We ran r²SCAN on rhombohedral LaLuO2 [R-3m] and found that its colour CIELAB (L*) is 87, its colour CIELAB (a*) is -5, its colour CIELAB (b*) is 18 and its colour CIELAB (C*) is 19. When LaMn2AlGaB [P4mm] is calculated with GGA-PBEsol, the volume is 15.3 Å³/atom. When orthorhombic MgCoSi [Pnma] is calculated with r²SCAN, the interband ε2 (3 eV) is 12 and the interband ε2 (5 eV) is 8.5. When the Mössbauer signal from 193Ir nuclei in monoclinic Sr2Ir2Ge2B [C2/m] is calculated with r²SCAN, the isomer shift against Ir metal (Ir) is 0.83 mm/s. When V_S in sulvanite-type copper tantalum sulfide is calculated with r²SCAN with HSE06 band edges (remark: further charges may be stable), the emission width at 300 K (electron capture at charge +1) is 0.36 eV. We ran r²SCAN on orthorhombic CsLi2BS3 [Pnma] and found that its energy above hull is 0.0 meV/atom, its cohesive energy is 3.95 eV/atom and its density is 2.60 g/cm³. We ran HSE on rhombohedral ordered PbS0.5Se0.25Te0.25 [R-3m] (R-3m site ordering, fraction of unlike pairs = 40%) and found that its computed band gap is 0.94 eV. We ran Boltzmann equation in r²SCAN, with Ti's mass set to 92.9 on tetragonal Ti2Nb3Co4CuGe5 [I-4m2] (temperature: 300, mass of: Ti, mass: 92.9) and found that its share of the lattice thermal conductivity that is tunnelling between modes at 300 K by the Boltzmann equation in r2SCAN, with one element's mass changed is 1.88 %, its share of the heat-carrying phonons' scattering that is by four-phonon collisions at 300 K by the Boltzmann equation in r2SCAN, with one element's mass changed is 3.5 %, its free path beyond which half of the heat is carried at 300 K by the Boltzmann equation in r2SCAN, with one element's mass changed is 48.3 nm, its lattice thermal conductivity along a at 300 K by the Boltzmann equation in r2SCAN, with one element's mass changed is 20.19 W/(m K), its lattice thermal conductivity along b at 300 K by the Boltzmann equation in r2SCAN, with one element's mass changed is 20.19 W/(m K) and its lattice thermal conductivity along c at 300 K by the Boltzmann equation in r2SCAN, with one element's mass changed is 12.06 W/(m K). We ran HSE on rhombohedral Co2Si3Se3 [R-3] and found that its computed band gap is 1.32 eV. We ran GGA-PBEsol on tetragonal ThCr2Ge2 [I4/mmm] and found that its density is 9.00 g/cm³, its energy above competing phases is 74 meV/atom and its states at Fermi level is 0.64 per eV per atom. We ran PET-OMat-S (machine-learned potential) on Sr2Rh2GeSi [P4mm] (remark: without LO-TO splitting) and found that its highest zone-center phonon frequency is 338 cm-1. We ran r²SCAN on CoPd4Pt3 [C2/m] and found that its volume is 14.8 Å³/atom. When the Mössbauer signal from 119Sn nuclei in orthorhombic Ti2Co2Sn [Cmmm] is calculated with r²SCAN, the isomer shift against CaSnO3 or SnO2 (Sn) is 1.81 mm/s, the quadrupole splitting (Sn) is 2.01 mm/s, the field gradient Vzz (Sn) is -23.4 ×10²¹ V/m² and the field gradient's asymmetry (Sn) is 0.44. When trigonal Nb2Ni4Zn3 [P-3m1] is calculated with r²SCAN, the mean Bader charge (Nb) is 1.15 e, the mean Bader charge (Ni) is -0.57 e and the mean Bader charge (Zn) is -0.01 e. We ran r²SCAN on orthorhombic V6FeRh [Cmmm] and found that its log moment slope with log volume is 7.29 and its hydrostatic bulk modulus is 172 GPa. We ran r²SCAN on ordered Hf0.5Zr0.5O2 [P-4m2] and found that its elastic constant (C11) is 385 GPa, its elastic constant (C12) is 237 GPa, its elastic constant (C13) is 67.0 GPa, its elastic constant (C33) is 307 GPa, its elastic constant (C44) is 18.3 GPa and its elastic constant (C66) is 178 GPa.